Compound, Symmetry, Functional, Remark, Result
AlTi4Mo16Se12S20, P-43m, r2SCAN meta-GGA, the magnetic order is undecided, net magnetic moment 3.00 μB per formula unit
Al4RhLa2Si2, I4/mmm, r2SCAN meta-GGA, the magnetic order is undecided, total spin moment 0.73 μB per formula unit
SnGa16Ge7S8, I-4, r2SCANh, -, magnetic moment per formula unit 0.00 μB
Al3Mn2Si2, Cm, r2SCAN meta-GGA, -, net magnetic moment 0.24 μB per formula unit
TiNiLi2O4, I4/mmm, r2SCAN+U, -, magnetic moment per formula unit 0.00 μB
Ni6Ba4SO16, Fmm2, PBE+U, -, magnetic moment 0.00 μB per formula unit
Mg5Ta4O15, P1, r2SCAN meta-GGA, -, total magnetic moment per formula unit 0.00 μB
LiWO6P, Pna21, r2SCAN meta-GGA, -, magnetic moment 0.00 μB/formula unit